Calculated properties

DFT-r2SCAN gives Al₄FeMg [Pmma] a C44 of 67.2 GPa, a C55 of 61.6 GPa and a C66 of 89.4 GPa.
DFT-r2SCAN predicts that S₄ScTa₂ [Imm2] has a C11 of 230 GPa, a C12 of 54.8 GPa, a C13 of 57.9 GPa, a C22 of 207 GPa, a C23 of 52.0 GPa and a C33 of 212 GPa.
r2SCAN+rVV10 predicts that C₁₄H₈Mn₂N₁₂W [P1̄] has a C45 of 1.4 GPa, a C46 of -1.7 GPa and a C56 of -0.9 GPa.
DFT-r2SCAN predicts that AuBa₈In₂ [C2/m] has a C46 of 1.9 GPa.
DFT-r2SCAN gives O₂Zr [Pbca] a C11 of 233 GPa, a C12 of 163 GPa, a C13 of 112 GPa, a C22 of 268 GPa, a C23 of 176 GPa and a C33 of 262 GPa.
DFT-r2SCAN predicts that β-As₂O₆Zn₃ has a C46 of 2.8 GPa.
DFT-r2SCAN gives Cu3VTe3Se [R3m] a C11 of 68.4 GPa, a C12 of 23.0 GPa, a C13 of 19.8 GPa, a C33 of 59.1 GPa, a C44 of 20.6 GPa and a C14 of 0.6 GPa.
DFT-r2SCAN predicts that Cr₆LaS₈ [R3̄] has a C15 of 1.3 GPa.